{"formula": "LiCaPuF8", "sg": "C2", "xc": "r2SCAN shifted to the HSE06 gap", "energy at which direct absorption first reaches 1 per micrometre [eV]": 3.27, "computed energy difference ΔE (absorption onset minus band gap) [eV]": 0.07, "energy at which direct absorption first reaches 10 per micrometre [eV]": 4.54, "absorption coefficient at 589 nm from direct transitions [per μm]": 0.00, "ideal solar conversion efficiency of a 0.5 micron thick PV cell without phonon-assisted absorption [%]": 1.8}
{"formula": "NbSe2", "sg": "Cm", "xc": "HSE06+D3(BJ)", "density of states N(E) averaged over approximately EF ± 0.4 eV [states/eV per atom]": 0.596}